We ran r²SCAN on double perovskite Ba2O6SbY and found that its volume of the unit cell (40 atoms) is 600.0 Å³ and its volume per atom is 15.00 Å³.